Simulation summary

Within DFT (r2SCAN), Ba3Cr2O8 [R-3m] (+1.5% biaxial strain in the (10-10) plane) is found to have an out-of-plane strain normal to (10-10) of -1.484 %.